Computed values

[DFT-r2SCAN] Hf2PdCu3Al2 (space group P3m1): elastic shear modulus = 77.3 GPa, Young modulus = 198 GPa, Poisson's ratio (μ) = 0.28, crystallographic density Dx = 9.49 g/cm³, bulk modulus = 150 GPa, universal anisotropy factor AU = 0.05
[r2SCAN shifted to the HSE06 gap] BaIrO5 (space group P-1, No. 2): principal refractive index at 589 nm (21° from a) = 2.77, index of refraction at 33° to the b-axis for a wavelength of 589 nm = 3.25, RI at 589 nm (36° from the c axis) = 4.87
[r2SCAN+rVV10] Pm-3m PdCu3(100) on Pnma SrHfO3(010): shortest distance across the interface = 2.00 Å, interfacial dipole = 1.30 eV
[DFT-r2SCAN] CePt (space group Cmcm, No. 63): μ0M = 0.26 T, spin polarization ratio at the Fermi level = 54 %
[DFT-r2SCAN] Ag6MgF12 (space group R-3): logarithmic derivative of the magnetic moment with respect to volume = 0.07, bulk modulus = 66.5 GPa
[DFT-r2SCAN] ScIn2 (space group I41/amd, No. 141): bare plasma frequency ωpl = 3.34 eV, Fermi velocity vF (rms) = 4.12 ×10⁵ m/s, figure of merit ρ0λ = 19.7 ×10⁻¹⁶ Ω m², plasma frequency along the direction where it is lowest = 2.32 eV, maximum Drude plasma frequency = 3.74 eV, resistivity × MFP along the best axis = 15.7 ×10⁻¹⁶ Ω m²
[DFT-r2SCAN] Nb3N2 (space group R-3c): crystallographic density Dx = 8.20 g/cm³, formation energy with respect to competing phases = 34 meV per atom, atomization energy per atom = 6.91 eV atom⁻¹, electronic density of states at the Fermi level N(EF) = 0.51 per eV per atom
[DD-RSH-CAM] In3AlP3As (space group Amm2, No. 38), +2.4% equibiaxial strain in (010): computed lowest direct band-gap energy E_dir = 1.278 eV
[DFT-r2SCAN] Sc3AlO (space group P63/mmc, No. 194): average Bader charge of Sc = 1.31 e, average Bader charge of Al = -2.34 e, average Bader charge of O = -1.51 e
[DFT-r2SCAN] Ca3MgNb2O9 (space group P21/c): ΔEf = -3.22 eV atom⁻¹
[r2SCAN+U+rVV10] C20H28CoNa2O26 (space group P-1): electron DOS mass mde = 6.8 m₀, effective density of states at the conduction band edge at room temperature = 4.4e+20 cm^-3, separation between the lowest conduction band and the next one of the same spin = 0.33 eV, energy offset to the CBM of the other spin channel = 0.00 eV, density of states effective mass of holes = 14 m₀, valence band effective density of states Nv at room temperature = 1.3e+21 cm^-3
[DFT-r2SCAN] Ba2SrRe2N6 (space group C2/m, No. 12): magnitude of e²qQ/h at the Sr site = 50.1 MHz, highest NQR transition frequency for Sr = 8.34 MHz, Vzz at the Re nucleus = 42.3 ×10²¹ V/m², EFG asymmetry (Re) = 0.39, magnitude of e²qQ/h at the Re site = 1985 MHz, highest NQR transition frequency for Re = 579 MHz
[GW (G0W0 from HSE06)] BeCd2Te3 (space group P3m1, No. 156), same cell size and shape as BeZn2Te3: computed lowest direct band-gap energy E_dir = 2.902 eV
[r2SCAN with HSE06 band edges] dizinc titanate (space group P4322, No. 95), V_Ti, at the chemical potential limit most favorable to the defect (remark: further charges may be stable): formation energy with the Fermi level at midgap = 4.58 eV
[DFT-r2SCAN] InZr2(PO4)3 (space group R-3c): bulk modulus B0 = 125 GPa
[r2SCAN+rVV10] Cs3Ho2Br9 (space group R-3c, No. 167): B/G = 2.02, longitudinal acoustic velocity = 2.38 km/s, transverse elastic wave velocity vt = 1.30 km/s, vm = 1.45 km/s, Debye temperature = 131 K, minimum phonon thermal conductivity = 0.26 W/m·K
[HISS+SOC] SnGeSi (space group Cm): computed band gap = 0.71 eV
[DFT-r2SCAN] Y2Co3Al9 (space group Cmcm, No. 63): mean vibrational wavenumber of the Y sublattice = 163 cm⁻¹, mean vibrational wavenumber of the Co sublattice = 202 cm⁻¹, mean vibrational wavenumber of the Al sublattice = 283 cm⁻¹
[r2SCAN+rVV10] InSnSb (space group R3m, No. 160): bulk modulus B0 = 40 GPa
[r2SCAN+rVV10] C16H16BeN2O3 (space group P-1, No. 2): Vzz at the Be nucleus = -0.167 ×10²¹ V/m², EFG asymmetry (Be) = 0.21, magnitude of e²qQ/h at the Be site = 0.213 MHz, highest NQR transition frequency for Be = 0.108 MHz
[HSE06 with spin–orbit coupling] CoSi3P3 (space group P21, No. 4), conduction electrons: peak thermoelectric power factor per relaxation time at room temperature = 20 ×10¹⁰ W/(m K² s), peak thermoelectric power factor per relaxation time at 600 K = 43 ×10¹⁰ W/(m K² s), peak thermoelectric power factor per relaxation time at 900 K = 56 ×10¹⁰ W/(m K² s)
[TASK] Ti2Nb2NiAl7 (space group Imm2, No. 44): DOS near EF (about ±0.4 eV) = 0.478 states/eV per atom
[TASK] ScInN2 (space group P-4m2, No. 115): CBM effective mass = 0.30 m₀
[HLE17] Mg5SSe4 (0 1 0) surface (space group Immm, No. 71), film thickness 5.4 Å: E_vac − E_VBM = 6.74 eV